Simulation summary

rhombohedral NaSbSe2 (R-3m) | r2SCAN+rVV10 | conventional cell volume (hexagonal axes) 304.3 Å³ | number of atoms in the cell 12 | volume per atom 25.36 Å³
tetragonal SrPbSe2 (I4_1/amd) | r2SCAN+rVV10 | unit cell volume 476.2 Å³ | number of formula units Z 4
orthorhombic InB3P2As2 (Amm2) | optB88-vdW | unit-cell volume 264.2 Å³ | number of atoms in the cell 16 | volume per atom 16.51 Å³
tetragonal UW4C4 (I4/m) | PBE | cell volume V 220.7 Å³ | number of atoms in the cell 18
tetragonal KHg4Bi3 (P4/mmm) | PBEsol | volume of the conventional unit cell 252.1 Å³ | number of atoms in the cell 8
K2NaLiZn2Se4 (C222) | r²SCAN | conventional cell volume (20 atoms) 490.7 Å³
orthorhombic CrSn8Ge7F48 (Fmmm) | PBEsol | unit cell volume (256 atoms) 4644 Å³
Bi2SnS5 (P21/m) | r2SCAN+rVV10 | volume of the unit cell 808.3 Å³ | number of formula units Z 4
SnGe3S4 (Pm) | rev-vdW-DF2 | conventional cell volume 174.8 Å³ | number of atoms in the cell 8 | volume per atom 21.85 Å³
monoclinic Tl2CeI4Br2 (C2/m) | r2SCAN+rVV10 | cell volume 706.1 Å³ | number of formula units Z 2 | volume per atom 39.23 Å³
triclinic Al6B2N2As5P (P1) | PBEsol (remark: doubtful: it relaxed to a cell whose proportions differ from the given one's by over 8%) | cell volume V 269.6 Å³ | number of formula units Z 1
orthorhombic Ba10InAl10Bi (Pmm2) | PBEsol | cell volume 687.2 Å³ | number of formula units Z 1